{"compound": "K2TaNbO6", "space_group": "P4mm", "method": "MACE-MPA-0 (machine-learned potential)", "conventional cell volume [Å³]": 133.8, "number of formula units Z": 1}
{"compound": "PdSi2O5", "space_group": "Pnma", "method": "DFT-HSE06", "volume of the unit cell (32 atoms) [Å³]": 636.2, "volume per atom [Å³]": 19.88}
{"compound": "SnSSe", "space_group": "P63mc", "method": "PBE+D3(BJ)", "volume of the unit cell (6 atoms) [Å³]": 145.1, "volume per atom [Å³]": 24.18}
{"compound": "MnCo", "space_group": "Pm-3m", "method": "DFT-r2SCAN", "volume of the unit cell [Å³]": 22.94, "number of formula units Z": 1}